crystal; space group; functional; remark; result
Ti3Mn3Ir2RhSn3; No. 44; PET-OMat-S (machine-learned potential); -; energy of formation -0.4 eV/atom
melt-quenched amorphous Ta0.75La0.19Zn0.06O2.22; -; r2SCAN+rVV10; a learned potential made the glass; "density 7.425 g/cm³; Young's modulus 79.805 GPa; mean coordination of the cations 5.956; mean bond length 2.099 Å; formation energy -3.128 eV/atom"
Ga2SbP; I-42d; r2SCAN; -; "rms displacement along one axis at 298 K (Ga) 0.093 Å; rms displacement along one axis at 298 K (Sb) 0.087 Å; rms displacement along one axis at 298 K (P) 0.085 Å"
NaLi2Sc3S6; No. 12; r2SCAN; -; "hole mass (at 23° from [101]) 0.52 m_e; hole mass (along b) 0.53 m_e; hole mass (at 19° from [10−1]) 4.2 m_e"